Computed values

compound	symmetry	functional	result
monoclinic C11H13NO3	P21	r²SCAN+rVV10	electric field gradient Vzz at N -2.83 ×10²¹ V/m²; nitrogen electric field gradient (EFG) asymmetry parameter 0.67; N quadrupolar coupling constant CQ (absolute value) 1.40 MHz; highest-frequency N NQR line 1.29 MHz
orthorhombic FePd3O6	Cmmm	r²SCAN+U	electric field gradient Vzz at Fe 15.2 ×10²¹ V/m²; iron electric field gradient (EFG) asymmetry parameter 0.51
monoclinic AuO	C2/m	r²SCAN+rVV10	electric field gradient Vzz at O -12.5 ×10²¹ V/m²; oxygen electric field gradient (EFG) asymmetry parameter 0.02; O quadrupolar coupling constant CQ (absolute value) 7.74 MHz; highest-frequency O NQR line 2.32 MHz
hexagonal Y3IrAu2In3	P-62m	DFT (r2SCAN)	electric field gradient Vzz at Y 1.57 ×10²¹ V/m²; yttrium electric field gradient (EFG) asymmetry parameter 0.97; electric field gradient Vzz at In 1.35 ×10²¹ V/m²; indium electric field gradient (EFG) asymmetry parameter 0.77; In quadrupolar coupling constant CQ (absolute value) 25.3 MHz; highest-frequency In NQR line 4.00 MHz
tetragonal LiGdCu2F8	I422	r²SCAN+U	electric field gradient Vzz at F 7.47 ×10²¹ V/m²; fluorine electric field gradient (EFG) asymmetry parameter 0.41
trigonal TlNiIO6	P312	DFT (r2SCAN)	electric field gradient Vzz at Tl -4.37 ×10²¹ V/m²; thallium electric field gradient (EFG) asymmetry parameter 0.00; electric field gradient Vzz at I 1.85 ×10²¹ V/m²; iodine electric field gradient (EFG) asymmetry parameter 0.00; I quadrupolar coupling constant CQ (absolute value) 30.8 MHz; highest-frequency I NQR line 9.23 MHz
triclinic BiCrGeO5	P-1	r²SCAN+U	electric field gradient Vzz at Bi -59.3 ×10²¹ V/m²; bismuth electric field gradient (EFG) asymmetry parameter 0.19; Bi quadrupolar coupling constant CQ (absolute value) 605 MHz; highest-frequency Bi NQR line 101 MHz; electric field gradient Vzz at Ge 4.78 ×10²¹ V/m²; germanium electric field gradient (EFG) asymmetry parameter 0.38
Cs2KEuF6	Fm-3m	DFT (r2SCAN)	electric field gradient Vzz at Cs 0.082 ×10²¹ V/m²; cesium electric field gradient (EFG) asymmetry parameter 0.00; Cs quadrupolar coupling constant CQ (absolute value) 0.0068 MHz; highest-frequency Cs NQR line 0.0015 MHz; electric field gradient Vzz at K -0.29 ×10²¹ V/m²; potassium electric field gradient (EFG) asymmetry parameter 0.00
Rb2Ac2HfSe6	C2/m	r²SCAN+rVV10	electric field gradient Vzz at Rb -3.55 ×10²¹ V/m²; rubidium electric field gradient (EFG) asymmetry parameter 0.33; Rb quadrupolar coupling constant CQ (absolute value) 11.5 MHz; highest-frequency Rb NQR line 5.83 MHz; electric field gradient Vzz at Ac 13.9 ×10²¹ V/m²; actinium electric field gradient (EFG) asymmetry parameter 0.10
orthorhombic CaSO3	Ama2	DFT (r2SCAN)	electric field gradient Vzz at Ca 2.24 ×10²¹ V/m²; calcium electric field gradient (EFG) asymmetry parameter 0.74; Ca quadrupolar coupling constant CQ (absolute value) 2.21 MHz; highest-frequency Ca NQR line 0.446 MHz; electric field gradient Vzz at S -20.6 ×10²¹ V/m²; sulfur electric field gradient (EFG) asymmetry parameter 0.01
rhombohedral Sr2Pd3Sn	R-3m	DFT (r2SCAN)	electric field gradient Vzz at Sr 2.53 ×10²¹ V/m²; strontium electric field gradient (EFG) asymmetry parameter 0.00; Sr quadrupolar coupling constant CQ (absolute value) 18.6 MHz; highest-frequency Sr NQR line 3.11 MHz; electric field gradient Vzz at Pd -7.33 ×10²¹ V/m²; palladium electric field gradient (EFG) asymmetry parameter 0.20
Ti4Ta2Sn3C3	C2/c	DFT (r2SCAN)	electric field gradient Vzz at Ta 8.67 ×10²¹ V/m²; tantalum electric field gradient (EFG) asymmetry parameter 0.16; Ta quadrupolar coupling constant CQ (absolute value) 664 MHz; highest-frequency Ta NQR line 142 MHz
orthorhombic YMo3B7	Pnma	DFT (r2SCAN)	electric field gradient Vzz at Y 2.23 ×10²¹ V/m²; yttrium electric field gradient (EFG) asymmetry parameter 0.60
AlTeS3	P21/c	r²SCAN+rVV10	electric field gradient Vzz at Al 1.14 ×10²¹ V/m²; aluminum electric field gradient (EFG) asymmetry parameter 0.53; Al quadrupolar coupling constant CQ (absolute value) 4.03 MHz; highest-frequency Al NQR line 1.15 MHz; electric field gradient Vzz at Te -32.3 ×10²¹ V/m²; tellurium electric field gradient (EFG) asymmetry parameter 0.74
triclinic C15H16IN3O5	P-1	r²SCAN+rVV10	electric field gradient Vzz at I 103 ×10²¹ V/m²; iodine electric field gradient (EFG) asymmetry parameter 0.03; I quadrupolar coupling constant CQ (absolute value) 1713 MHz; highest-frequency I NQR line 514 MHz
hexagonal Zr2Mn3Ga	P63/mmc	DFT (r2SCAN)	electric field gradient Vzz at Zr -2.78 ×10²¹ V/m²; zirconium electric field gradient (EFG) asymmetry parameter 0.24; Zr quadrupolar coupling constant CQ (absolute value) 11.8 MHz; highest-frequency Zr NQR line 3.51 MHz; electric field gradient Vzz at Mn -3.02 ×10²¹ V/m²; manganese electric field gradient (EFG) asymmetry parameter 0.59
monoclinic Pd4AuAs	C2/m	DFT (r2SCAN)	electric field gradient Vzz at As 11.7 ×10²¹ V/m²; arsenic electric field gradient (EFG) asymmetry parameter 0.19; As quadrupolar coupling constant CQ (absolute value) 88.0 MHz; highest-frequency As NQR line 44.3 MHz
triclinic CaCo3V4O12	P1	r²SCAN+U	electric field gradient Vzz at Ca -0.72 ×10²¹ V/m²; calcium electric field gradient (EFG) asymmetry parameter 0.38; Ca quadrupolar coupling constant CQ (absolute value) 0.714 MHz; highest-frequency Ca NQR line 0.151 MHz
hexagonal Ca2ZnP2	P63/mmc	DFT (r2SCAN)	electric field gradient Vzz at Ca 1.45 ×10²¹ V/m²; calcium electric field gradient (EFG) asymmetry parameter 0.00; Ca quadrupolar coupling constant CQ (absolute value) 1.43 MHz; highest-frequency Ca NQR line 0.306 MHz; electric field gradient Vzz at Zn 9.84 ×10²¹ V/m²; zinc electric field gradient (EFG) asymmetry parameter 0.00
tetragonal RhCuIn2	P4/mmm	DFT (r2SCAN)	electric field gradient Vzz at In -7.03 ×10²¹ V/m²; indium electric field gradient (EFG) asymmetry parameter 0.75; In quadrupolar coupling constant CQ (absolute value) 131 MHz; highest-frequency In NQR line 20.9 MHz
monoclinic Ba6AuP2N	P21/c	r²SCAN+rVV10	electric field gradient Vzz at P 1.81 ×10²¹ V/m²; phosphorus electric field gradient (EFG) asymmetry parameter 0.93; electric field gradient Vzz at N 1.21 ×10²¹ V/m²; nitrogen electric field gradient (EFG) asymmetry parameter 0.92; N quadrupolar coupling constant CQ (absolute value) 0.599 MHz; highest-frequency N NQR line 0.587 MHz
rhombohedral Sr2CaPt7Si2	R-3m	DFT (r2SCAN)	electric field gradient Vzz at Sr -0.25 ×10²¹ V/m²; strontium electric field gradient (EFG) asymmetry parameter 0.00; Sr quadrupolar coupling constant CQ (absolute value) 1.86 MHz; highest-frequency Sr NQR line 0.310 MHz; electric field gradient Vzz at Ca 1.65 ×10²¹ V/m²; calcium electric field gradient (EFG) asymmetry parameter 0.00
tetragonal Y2Pt2Bi	P4/mbm	DFT (r2SCAN)	electric field gradient Vzz at Y 8.00 ×10²¹ V/m²; yttrium electric field gradient (EFG) asymmetry parameter 0.46; electric field gradient Vzz at Bi 3.72 ×10²¹ V/m²; bismuth electric field gradient (EFG) asymmetry parameter 0.00; Bi quadrupolar coupling constant CQ (absolute value) 38.0 MHz; highest-frequency Bi NQR line 6.33 MHz
cubic MoMn4Al	F-43m	DFT (r2SCAN)	electric field gradient Vzz at Mo 2.02 ×10²¹ V/m²; molybdenum electric field gradient (EFG) asymmetry parameter 0.14; Mo quadrupolar coupling constant CQ (absolute value) 1.07 MHz; highest-frequency Mo NQR line 0.320 MHz; electric field gradient Vzz at Mn -2.62 ×10²¹ V/m²; manganese electric field gradient (EFG) asymmetry parameter 0.50
tetragonal Fe6GaGe	P4/mmm	DFT (r2SCAN)	electric field gradient Vzz at Ga -1.41 ×10²¹ V/m²; gallium electric field gradient (EFG) asymmetry parameter 0.00; Ga quadrupolar coupling constant CQ (absolute value) 5.84 MHz; highest-frequency Ga NQR line 2.92 MHz; electric field gradient Vzz at Ge -1.11 ×10²¹ V/m²; germanium electric field gradient (EFG) asymmetry parameter 0.00
orthorhombic CsRbAu2	Amm2	DFT (r2SCAN)	electric field gradient Vzz at Cs -3.45 ×10²¹ V/m²; cesium electric field gradient (EFG) asymmetry parameter 0.63; Cs quadrupolar coupling constant CQ (absolute value) 0.286 MHz; highest-frequency Cs NQR line 0.059 MHz; electric field gradient Vzz at Rb -2.37 ×10²¹ V/m²; rubidium electric field gradient (EFG) asymmetry parameter 0.04
orthorhombic La2Rh3Al9	Cmcm	DFT (r2SCAN)	electric field gradient Vzz at La 1.07 ×10²¹ V/m²; lanthanum electric field gradient (EFG) asymmetry parameter 0.30; La quadrupolar coupling constant CQ (absolute value) 5.33 MHz; highest-frequency La NQR line 1.13 MHz
cubic V6NiSb	Pm-3	DFT (r2SCAN)	electric field gradient Vzz at V -2.48 ×10²¹ V/m²; vanadium electric field gradient (EFG) asymmetry parameter 0.17; V quadrupolar coupling constant CQ (absolute value) 3.12 MHz; highest-frequency V NQR line 0.667 MHz; electric field gradient Vzz at Ni 0.00 ×10²¹ V/m²; electric field gradient Vzz at Sb 0.00 ×10²¹ V/m²
orthorhombic ScMn2B4	Immm	DFT (r2SCAN)	electric field gradient Vzz at Sc -1.11 ×10²¹ V/m²; scandium electric field gradient (EFG) asymmetry parameter 0.35; Sc quadrupolar coupling constant CQ (absolute value) 5.91 MHz; highest-frequency Sc NQR line 1.25 MHz; electric field gradient Vzz at Mn -3.44 ×10²¹ V/m²; manganese electric field gradient (EFG) asymmetry parameter 0.95
tetragonal NdHO	P4/nmm	DFT (r2SCAN)	electric field gradient Vzz at O -0.61 ×10²¹ V/m²; oxygen electric field gradient (EFG) asymmetry parameter 0.43; O quadrupolar coupling constant CQ (absolute value) 0.375 MHz; highest-frequency O NQR line 0.109 MHz; electric field gradient Vzz at H -0.093 ×10²¹ V/m²; hydrogen electric field gradient (EFG) asymmetry parameter 0.32
monoclinic Rb3Ce2AcS6	C2/m	r²SCAN+rVV10	electric field gradient Vzz at Ac 18.3 ×10²¹ V/m²; actinium electric field gradient (EFG) asymmetry parameter 0.00
monoclinic KAgYBr5	C2/c	r²SCAN+rVV10	electric field gradient Vzz at K -1.79 ×10²¹ V/m²; potassium electric field gradient (EFG) asymmetry parameter 0.58; K quadrupolar coupling constant CQ (absolute value) 2.61 MHz; highest-frequency K NQR line 1.38 MHz; electric field gradient Vzz at Ag -3.41 ×10²¹ V/m²; silver electric field gradient (EFG) asymmetry parameter 0.93